Na4(O2)F5 in C2/m by DFT (r2SCAN) → hull distance 53 meV per atom, cohesive energy E$_{c}$ 3.42 eV per atom, theoretical density 2.70 g cm⁻³